First-principles data

crystal	symmetry	system	theory	result
AlGa<sub>3</sub>P<sub>2</sub>Sb<sub>2</sub>	R3m, no. 160	under uniaxial strain of -1.2% in the [11-20] direction	CAM-B3LYP+SOC	computed smallest direct gap 2.488 eV; strain energy per atom 1.362 meV atom⁻¹; uniaxial stress (tension positive) -1.499 GPa
PbHgS<sub>2</sub>	P-4m2, no. 115	P = 1.5 GPa	DFT-HSE06	computed smallest direct gap 1.641 eV
Ga<sub>2</sub>Sr<sub>3</sub>O<sub>6</sub>	I4/mmm, no. 139	-	DFT-PBEsol	computed smallest direct gap 1.974 eV
YBS<sub>3</sub>	C2/m, no. 12	under biaxial strain of +2.25% in the (001) plane, other dimensions fixed	DFT-r2SCAN	computed smallest direct gap 2.105 eV